First-principles data

Calculations on rhombohedral Bi₂Se₃ [R-3m] with HSE06 + SOC yield a ni(300 K) of 1.4e+17 cm⁻³, a ni(600 K) of 1.9e+18 cm⁻³ and a ni(900 K) of 8.3e+18 cm⁻³.

With hybrid DFT (HSE06), we obtain for Sc₄AsSe₃ [Cmmm] (+3% biaxial strain in the (001) plane) a softest optical mode frequency at q = 0 (negative if unstable) of 77.30 cm^-1.